Crystal, Symmetry, Case, experiment, Functional, Remark, Result
In1 Pd1, "P6_3/mmc, hexagonal", -, -, HSE03, -, lowest ω_opt(Γ) (< 0 if imaginary) 119.0 cm-1
Cu2ZrTe3, Imm2, -, -, r2SCAN, -, theoretical direct band gap 0.668 eV
stannic oxide (SnO2), "Fd-3m, cubic", under uniaxial strain of -1.2% in the [110] direction, "unstrained SnO2 (cassiterite, P42/mnm): density 6.992 g/cm³ (299 K, X-ray diffraction)", HSE06, -, mass per unit volume 5.657 g/cm3; mean nearest-neighbor separation 2.085 angstrom; minimum first-shell coordination distance d_min of O 2.082 angstrom; maximum first-shell bond length around oxygen 2.094 angstrom; average transverse strain 0.280 %
cubic CdSe (111)A on a Bi2Te2S (0001) substrate, -, -, -, r2SCAN+rVV10, -, interfacial work of separation 0.348 J m⁻²; shortest nearest-neighbour distance across the interface 3.22 angstrom
calcium scandium oxide (CaSc2O4), "Pnma, orthorhombic", -, -, r2SCAN, -, maximum acousto-optical figure of merit n⁶p²/(ρv³) for longitudinal sound waves 0.16 10⁻¹⁵ s³/kg; maximum Brillouin figure of merit n⁷p²/(ρv) 20.8 10⁻⁹ m² s/kg; pressure coefficient of the mean refractive index 1.07 10⁻³ per GPa; maximum stress-optic coefficient 1.48 per TPa
Mo1 N2 Ta1, "Pmm2, orthorhombic", "Pmm2 configuration, 33% heteroatomic pairs", -, HISS, -, electronic DOS in a window of about ±0.4 eV centered on the Fermi energy 0.335 states/eV per atom
sinoite (disilicon dinitride oxide), -, O antisite on the N site complexed with an O antisite on the N site, -, PBE0, the host may rearrange around O_N–O_N(-1), (-1/-2) defect level above the top of the valence band 5.69 eV
Cu2 Nb4 O21 Ti5, "C2, monoclinic", -, -, HSE06, -, theoretical Eg (direct) 2.33 eV; theoretical band gap in the presence of spin-orbit coupling 2.18 eV; mass per unit volume 4.42 g/cm3; E_hull (compound itself excluded from the hull) 81 meV/atom